{"compound": "CdTh3Pa2Te4", "space_group": "P4/mmm", "method": "r2SCAN+rVV10", "average volume per atom [Å^3/atom]": 27.9}
{"compound": "BaSnZnSb2", "space_group": "Cmc2_1", "method": "PBEsol", "average volume per atom [Å^3/atom]": 30.0}